Within r2SCAN meta-GGA, CsCu2Se2 (space group I4/mmm, #139) is found to have a volume of the unit cell (10 atoms) of 240.6 Å³ and a volume per atom of 24.06 Å³.
Within r2SCAN meta-GGA, Ga7TcSi8O28 (space group P1, #1) is found to have a volume of the unit cell (Z = 1) of 481.8 Å³.